Computed values

## NaInSb (space group P1)
DFT-PBEsol results
conventional cell volume (Z = 2): 182.5 Å³
volume per atom: 30.42 Å³